First-principles data

Na2O2 in P-62m
functional: revPBE+D3
unit cell volume (Z = 3): 147.5 Å³

La4YBi5 in I4/m
functional: r2SCAN+rVV10
volume of the conventional unit cell: 706.6 Å³
number of atoms in the cell: 20

Si3(BO3)4 in #219
functional: r2SCAN+rVV10
cell volume: 2268 Å³
number of formula units Z: 8

PuBr5Cl in Cm
functional: r2SCAN+rVV10
conventional cell volume (Z = 4): 947.2 Å³

Tl2TeBr6 in #128
functional: PBEsol
unit-cell volume: 575.6 Å³
number of formula units Z: 2

CdZnGeS4 in #82
functional: HSE06
unit-cell volume (14 atoms): 317.3 Å³

Sc5Nb2O12 in #12
functional: BEEF-vdW
unit cell volume: 454.6 Å³
number of formula units Z: 2

Nb7Sn in #139
functional: r2SCAN
cell volume V (Z = 2): 295.8 Å³
volume per atom: 18.49 Å³

cubic perovskite BaTiO3
functional: MS2
volume of the unit cell (5 atoms): 63.40 Å³
volume per atom: 12.68 Å³

SnSiO4 in #4
functional: rigid-ion Morse (force field)
remark: doubtful: it relaxed to a cell whose proportions differ from the given one's by over 8%
unit cell volume: 174.2 Å³
number of formula units Z: 2

InAl2P2Sb in #119
functional: PET-OMat-S (machine-learned potential)
unit-cell volume: 306.7 Å³
number of formula units Z: 2

AlGaNb2O8 in Cm
functional: MACE-MPA-0 (machine-learned potential)
volume of the unit cell: 304.0 Å³
number of atoms in the cell: 24

Cu4Sn in #87
functional: optB88-vdW
cell volume (Z = 2): 139.9 Å³

LaLuO3 in #187
functional: r2SCAN
cell volume V: 100.4 Å³
number of atoms in the cell: 5

Mg2HgS2Te in #119
functional: PET-OMat-S (machine-learned potential)
cell volume V: 333.6 Å³
number of atoms in the cell: 12
volume per atom: 27.80 Å³

Sc7TiV7O28(CO4) in #42
functional: r2SCAN
unit cell volume (192 atoms): 2168 Å³

Sn3Ge5 in Cm
functional: r2SCAN
conventional cell volume: 438.3 Å³
number of atoms in the cell: 16
volume per atom: 27.39 Å³

WMoAs2Br2 in #156
functional: rev-vdW-DF2
unit cell volume: 123.1 Å³
number of formula units Z: 1

PtSi in #186
functional: r2SCAN
volume of the unit cell (Z = 2): 76.70 Å³

wurtzite GaP in P63mc
functional: PBE
cell volume (Z = 2): 83.53 Å³
volume per atom: 20.88 Å³

alpha-Zr2N2S
functional: PBE
unit cell volume (5 atoms): 73.00 Å³

CaPtSiGe2 in #107
functional: PET-OMat-S (machine-learned potential)
unit-cell volume: 194.9 Å³
number of atoms in the cell: 10

NbPd6Al in #123
functional: r2SCAN
volume of the conventional unit cell: 119.7 Å³
number of atoms in the cell: 8

LaNiO4 in #2
functional: PET-OMat-S (machine-learned potential)
unit-cell volume (6 atoms): 79.10 Å³
volume per atom: 13.18 Å³